Calculated properties

Y6AsSe5(010) surface in C2/m, t_film = 18.1 Å / WC (remark: doubtful: it includes the strain energy of another functional's geometry) / surface energy 1.0 J/m²
Tl4Si5O12(11-1) surface in C2/c, outermost layer O, subsurface O and 2 O / DFT (r2SCAN) / surface energy 0.7 J/m²
TiGeVO6(100) surface in P4_2nm, outermost layer 3 O, subsurface TiGeV / r2SCAN+U / surface energy 1.1 J/m²
ThCr2Si2-type SrCo2Si2 in I4/mmm, (001) surface, ending in half a plane of Sr over Si / DFT (r2SCAN) / surface energy 1.2 J/m²
Ca2OBr2 in Ibam, (211) surface / DFT (r2SCAN) / surface energy 0.4 J/m²
FeGa3 in P42/mnm, (100) surface, ending in half a plane of Ga over FeGa2 / DFT (r2SCAN) / surface energy 1.6 J/m²
Rb16B8O21(10-1) surface in P1 / DFT (r2SCAN) / surface energy 0.4 J/m²
HgCdTe2(001) surface in P-4m2 / r2SCAN+rVV10 (remark: may be polar) / surface energy 1.1 J/m²
RbK4F5(100) surface in C2/m, t_film = 11.0 Å / SevenNet-l3i5 (machine-learned potential) / surface energy 0.6 J/m²
Mg3La3IrPd2(10-10) surface in P-62m, t_film = 6.5 Å / DFT (PBEsol) / surface energy 1.0 J/m²
BaPd2O3 in I41/amd, (103) surface / DFT (r2SCAN) / surface energy 1.3 J/m²
Ir5InGa4 in P4/mmm, (110) surface, 8.5 Å film / HISS (remark: doubtful: it includes the strain energy of another functional's geometry) / surface energy 1.8 J/m²
Al2O3 in Pbcn, (201) surface / DFT (r2SCAN) / surface energy 1.7 J/m²; vs observed: Al2O3 (phase not stated): mean surface energy = 0.905 J/m² (polycrystal)
CaAu in Cmcm, (010) surface, ending in Ca over Au / DFT (r2SCAN) / surface energy 0.6 J/m²
manganese(II) orthosilicate (Mn2SiO4) in I-42d, (001) surface plane / DFT (r2SCAN) / surface energy 1.1 J/m²
Bi2O2S in Pnnm, (110) surface, ending in Bi over O / DFT (r2SCAN) / surface energy 0.5 J/m²
Sc2TeS(01-12) surface in R3m / r2SCAN+rVV10 / surface energy 1.0 J/m²
Hf6ZnSn2(10-10) surface in P-62m, t_film = 6.6 Å / DFT (r2SCAN) / surface energy 2.0 J/m²
Cu2SiSe3(010) surface in Cc, outermost layer CuSiSe2, subsurface CuSe / DFT (r2SCAN) / surface energy 0.4 J/m²
CePtSi2(111) surface in Cmcm / DFT (r2SCAN) / surface energy 1.4 J/m²
In2Au2Sn(010) surface in P2_1/m, t_film = 4.7 Å / DFT-LDA (remark: doubtful: it includes the strain energy of another functional's geometry) / surface energy 0.9 J/m²
BaPdGeSi2(100) surface in I4mm, t_film = 4.4 Å / DFT (r2SCAN) / surface energy 0.8 J/m²
TiW4(11-1) surface in C2/m / DFT (r2SCAN) / surface energy 3.6 J/m²
Ca6MnBi3N2(001) surface in I4/mmm / r2SCAN+rVV10 / surface energy 0.5 J/m²
KCaP(001) surface in P4/nmm / DFT (r2SCAN) / surface energy 0.3 J/m²
Ti6Fe7Al16(111) surface in Fm-3m / DFT (r2SCAN) / surface energy 1.9 J/m²
BaFeF4(100) surface in Cmc2_1, outermost layer half a plane of BaFeF4, subsurface BaFeF4 / r2SCAN+U / surface energy 0.6 J/m²
Ti2Nb3Cu2 in I4/mmm, (105) surface / DFT (r2SCAN) / surface energy 2.2 J/m²
VW8 in I4/mmm, (100) surface, 9.4 Å film / DFT (PBEsol) / surface energy 4.3 J/m²
YCoGa(001) surface in Pnma, outermost layer Y, subsurface Ga / DFT (r2SCAN) / surface energy 1.7 J/m²
Al4P3As(11-20) surface in P3m1, t_film = 7.8 Å / DFT-LDA (remark: doubtful: it includes the strain energy of another functional's geometry) / surface energy 0.9 J/m²
La3CoInS7(10-10) surface in P6_3, outermost layer S, subsurface S and La / DFT (r2SCAN) / surface energy 0.6 J/m²